Computed values

cubic BaO3Sn; MS2; volume of the unit cell: 71.30 Å³; number of formula units Z: 1
BeCd2S8Zn5 (R3m); r2SCAN meta-GGA; volume of the unit cell (hexagonal axes): 973.2 Å³; number of atoms in the cell: 48